{"compound": "Nb(110) on Sr-ended SrSnO3(010) (orthorhombic perovskite structure)", "method": "r2SCAN+rVV10", "remark": "this method failed its lab check", "work of separation [J/m2]": 1.25, "min(W_sep, 2γ_metal) [J/m2]": 1.25, "contact angle [deg]": 120}
{"compound": "HfCo8Zn3", "space_group": "P3m1, #156", "method": "r²SCAN", "density of states at the Fermi level [per eV per atom]": 0.83}
{"compound": "Sr2ZnMnO2S2", "space_group": "P3m1, #156", "method": "r²SCAN", "effective mass of electrons [m₀]": 0.32}
{"compound": "Sc2MnFe3", "space_group": "P6_3/mmc, #194", "method": "r²SCAN", "Sc 3d partial density of states at the Fermi level per eV per Sc atom": 0.80, "Mn 3d partial density of states at the Fermi level per eV per Mn atom": 0.57, "Fe 3d partial density of states at the Fermi level per eV per Fe atom": 0.51}